First-principles data

## tetragonal B₂Mo₂Ni
DFT (r2SCAN) results
formation energy: -0.44 eV/atom

## Ge₃MoSi₃W₂ in #38
PET-OMAD-S (machine-learned potential) results
formation energy: -0.28 eV/atom

## C10H12N2Te4 in P-1
rVV10 results
formation energy: 0.06 eV/atom

## FeGa₅Ru₄ in #123
DFT (r2SCAN) results
formation energy: -0.27 eV/atom

## Al2AsP in P-4m2
DFT (r2SCAN) results
formation energy: -0.68 eV/atom

## TiVC in Cm
hybrid DFT (HSE06) results
remark: doubtful: it includes the strain energy of another functional's geometry
formation energy: -0.64 eV/atom

## cubic antiperovskite Ca₃NP
DFT (r2SCAN) results
formation energy: -1.22 eV/atom

## LaNbO₄ in #14
DFT (r2SCAN) results
formation energy: -3.33 eV/atom

## Ba2BiNbO6 in P-1
DFT (PBEsol) results
formation energy: -2.60 eV/atom

## Ag₈Al₈S₁₅Te in #5
DFT (r2SCAN) results
formation energy: -0.88 eV/atom

## Ga₂InN₂Sb in #8
hybrid DFT (HSE06) results
remark: doubtful: it relaxed to a cell whose proportions differ from the given one's by over 8%
formation energy: 0.05 eV/atom

## ordered Cd₀.₅Hg₀.₅Se in #156
r2SCAN+D3(BJ) results
remark: doubtful: it includes the strain energy of another functional's geometry
formation energy: -0.49 eV/atom